Computed values

[DFT-r2SCAN] HfVGa (space group P4/nmm): magnitude of the spin contribution to the vanadium magnetic moment in the presence of SOC = 1.12 μ_B
[DFT-r2SCAN] Cm5Tc2O12 (space group No. 12): energy above hull (E_hull) = 0.0 meV/atom, E_coh per atom = 6.40 eV/atom, ρ = 10.07 g cm⁻³, total magnetization = 0.00 μB per formula unit, DFT+SOC formation energy = -2.941 eV/atom